r²SCAN+rVV10 gives AuScP2Se6 in P-31c a magnetic moment of 0.00 μB per formula unit.
r2SCAN predicts that tetragonal Mn2Pd5Cu in I4/mmm, tetragonal has a magnetic moment per formula unit of 9.24 μB.
HSE06 gives tetragonal Zn4SeS3 in I-42m, tetragonal a total spin moment per formula unit of 0.00 μB.
r2SCAN predicts that cubic Mn3Fe4Co8Ge in Pm-3m, cubic has a magnetic moment of 33.01 μB/formula unit.
r²SCAN+rVV10 predicts that trigonal Pd2InSe3 in P-3m1, trigonal has a total magnetic moment of 0.00 μB/formula unit.
r2SCAN predicts that Fe2CoRh in P4/mmm has a magnetic moment per formula unit of 9.17 μB.
r²SCAN+rVV10 predicts that orthorhombic Ba5Fe4S11 in Pmn21, orthorhombic has a magnetic moment per formula unit of 0.00 μB.
HSEsol predicts that PdSe2 in C2/c has a net moment per formula unit of 0.00 μB.
r2SCAN predicts that cubic Ho2Ir6B in Fm-3m, cubic (remark: 4f moments left out) has a magnetic moment of 0.00 μB/formula unit.
r²SCAN+U predicts that Cr3(P2O7)2 in P-1 has a net magnetic moment of 0.00 μB per formula unit.
r²SCAN+rVV10 gives monoclinic C10H10Cl4MnN2 in C2/c, monoclinic a total spin moment per formula unit of 0.00 μB.
r²SCAN+rVV10 predicts that tetragonal VS2 in I-4m2, tetragonal has a net magnetic moment of 1.00 μB per formula unit.